DFT results

Calculations on tetragonal LuVSe4 [I41/amd, #141] with DFT-PBEsol yield a lowest optical phonon at the zone centre (negative if imaginary) of -34.22 cm⁻¹. With r2SCAN+D3(BJ), we obtain for Au2ScGaS4 [P-3m1] a lowest optical phonon at the zone centre (negative if imaginary) of 20.43 cm⁻¹. Calculations on WMoS4 [P-6m2] with optB88-vdW yield a lowest optical phonon at the zone centre (negative if imaginary) of 28.24 cm⁻¹. Calculations on tetragonal GeO2 with DFT-PBEsol yield a lowest optical phonon at the zone centre (negative if imaginary) of 147.5 cm⁻¹. With DFT-r2SCAN, we obtain for rhombohedral RuNbCN [R3m, #160] a lowest optical phonon at the zone centre (negative if imaginary) of 181.8 cm⁻¹. With DFT-PBEsol, we obtain for cubic SrF2 a lowest optical phonon at the zone centre (negative if imaginary) of 215.2 cm⁻¹, a mean lattice thermal conductivity at 300 K of 7.926 W/(m K) and a mean lattice thermal conductivity at 300 K with a single isotope of each element of 7.936 W/(m K). As measured, it has a thermal conductivity of 8.07 W/(m K) (single crystal, 300 K). Calculations on L21 ScPd2Al (on the lattice of ScPd2Ga) with DFT-PBEsol yield a lowest optical phonon at the zone centre (negative if imaginary) of 102.9 cm⁻¹. With DFT-PBEsol, we obtain for C15 ZrW2 a lowest optical phonon at the zone centre (negative if imaginary) of 134.7 cm⁻¹, an electron-phonon coupling constant λ of 0.217 and an electrons' mean free path at 300 K of 14.01 nm. Calculations on orthorhombic TiNbSiGe [Cmm2, #35] with PET-OMAD-S (machine-learned potential) yield a lowest optical phonon at the zone centre (negative if imaginary) of -30.08 cm⁻¹. Calculations on YGaAl2N4 [P3m1] with DFT-PBEsol yield a lowest optical phonon at the zone centre (negative if imaginary) of 62.38 cm⁻¹, a mean electronic relative permittivity of 6.081, a long-wavelength refractive index (mean over directions) of 2.466 and a birefringence (extraordinary less ordinary index) of -0.110. With DFT-PBEsol, we obtain for trigonal TiSi2C3 [P3m1, #156] a lowest optical phonon at the zone centre (negative if imaginary) of 128.4 cm⁻¹, a mean lattice thermal conductivity at 300 K of 118.8 W/(m K), a lattice thermal conductivity across the c axis at 300 K of 149.8 W/(m K), a lattice thermal conductivity along the c axis at 300 K of 56.85 W/(m K) and a mean lattice thermal conductivity at 300 K with a single isotope of each element of 134.2 W/(m K). Calculations on hexagonal Mo2SiP [P-6m2, #187] with PET-MAD-S 1.6 (machine-learned potential) yield a lowest optical phonon at the zone centre (negative if imaginary) of 193.3 cm⁻¹. With DFT-PBEsol, we obtain for GaAs (-2.4% uniaxial strain along [110]) a lowest optical phonon at the zone centre (negative if imaginary) of 264.6 cm⁻¹. Calculations on hexagonal close-packed Y (+1.5% biaxial strain in the (0001) plane, other dimensions held) with DFT-PBEsol yield a lowest optical phonon at the zone centre (negative if imaginary) of 91.59 cm⁻¹, a resistivity from phonons at 300 K (in the basal plane) of 67.50 μΩ cm, a resistivity from phonons at 300 K (along c) of 28.91 μΩ cm, an electron-phonon coupling constant λ of 0.594 and an electrons' mean free path at 300 K of 2.424 nm. Experimentally, unstrained Y (P63/mmc) has a resistivity of 72.5 μΩ cm (single crystal, in the basal plane, 298 K). Experimentally, unstrained Y (hexagonal, P63/mmc) has a resistivity of 35 μΩ cm (along c). Experimentally, unstrained Y (α, P63/mmc) has an electron–phonon coupling constant of 0.3. With PET-OMat-S (machine-learned potential), we obtain for tetragonal TaRhAl2 [P4/mmm, #123] (on the lattice of TaRhCo2) a lowest optical phonon at the zone centre (negative if imaginary) of 175.2 cm⁻¹. Calculations on Cu3Au-type PtCu3 (-0.75% biaxial strain in the (111) plane) with DFT-PBEsol yield a lowest optical phonon at the zone centre (negative if imaginary) of 143.8 cm⁻¹. Calculations on trigonal SiGe [P-3m1, #164] with DFT (LDA) yield a lowest optical phonon at the zone centre (negative if imaginary) of 50.51 cm⁻¹. With PET-MAD-S 1.6 (machine-learned potential), we obtain for W2BSi [P-6m2] a lowest optical phonon at the zone centre (negative if imaginary) of 156.6 cm⁻¹. With MACE-MPA-0 (machine-learned potential), we obtain for cubic SnSi7 [P-43m, #215] (-0.5% biaxial strain in the (001) plane) a lowest optical phonon at the zone centre (negative if imaginary) of 104.4 cm⁻¹. Calculations on hexagonal MoP [P-6m2, #187] with PET-OMat-S (machine-learned potential) yield a lowest optical phonon at the zone centre (negative if imaginary) of 370.8 cm⁻¹. With SevenNet-0 (machine-learned potential), we obtain for tetragonal HfZrTiN3 [I4mm, #107] a lowest optical phonon at the zone centre (negative if imaginary) of 102.1 cm⁻¹. Calculations on tetragonal Ti2HfC2N [I4mm, #107] with DFT-PBEsol yield a lowest optical phonon at the zone centre (negative if imaginary) of 181.9 cm⁻¹, a resistivity from phonons at 300 K (in the basal plane) of 21.49 μΩ cm, a resistivity from phonons at 300 K (along c) of 16.19 μΩ cm, an electron-phonon coupling constant λ of 0.454 and an electrons' mean free path at 300 K of 7.218 nm. Calculations on tetragonal Ta2RuCu [I4/mmm, #139] with DFT-PBEsol yield a lowest optical phonon at the zone centre (negative if imaginary) of 109.2 cm⁻¹, a resistivity from phonons at 300 K (in the basal plane) of 25.87 μΩ cm, a resistivity from phonons at 300 K (along c) of 30.68 μΩ cm, an electron-phonon coupling constant λ of 0.811 and an electrons' mean free path at 300 K of 3.603 nm. Calculations on rhombohedral K2MgC2O6 [R-3m, #166] with DFT-PBEsol yield a lowest optical phonon at the zone centre (negative if imaginary) of 71.15 cm⁻¹.